Computed values

DFT (LDA) gives Zn3CdTe4 in P-43m, no. 215 (remark: doubtful: it includes the strain energy of another functional's geometry) an energy of mixing from CdTe and ZnTe in the F-43m structure of 10.44 meV/atom.
r2SCAN+rVV10 predicts that MgAs2O6 in P-31m, no. 162 has a volume of 9.9 Å³ per atom.
r2SCAN with independent particles and HSE06's gap, at long wavelengths predicts that Sn2BrF3 in P213 has a long-wave birefringence by independent particles of 0.000 and a long-wave refractive index by independent particles of 1.99.
DFT-r2SCAN gives Sm2Zr3F16 in P422, no. 89 (remark: without LO-TO splitting) a top optical phonon of 617 cm⁻¹.
DFT-HSE06 predicts that Li4Mg2AlSi in R-3m, no. 166 has a density of 1.60 g/cm³ and an energy above competing phases of 42 meV/atom.
PET-OMAD-S (machine-learned potential) predicts that WSi3C4 in P3m1, no. 156 has a volume of 10.9 Å³ per atom.
DFT-r2SCAN predicts that BaAlSi in P-6m2 has a volume of 27.9 Å³ per atom.
DFT-r2SCAN predicts that the (110) surface of YAlGe in Cmcm has a surface energy of 1.21 J/m².